DFT-r2SCAN predicts that Mg3N2 (space group P6_3/mmc) (biaxially strained by -0.75% in the (0001) plane) has a ΔE vs. the undeformed cell of 1.318 meV atom⁻¹ and a mean in-plane stress (negative in compression) of -2.286 GPa.
sX-LDA predicts that a sheet of Hf3S2SeTe3 (space group P31m) (1 layer) has a calculated band gap of 0.2 eV.